First-principles data

## ilmenite TiSnO₃
GGA-PBEsol results
relative Sn(s) contribution to the VB-edge states: 43 %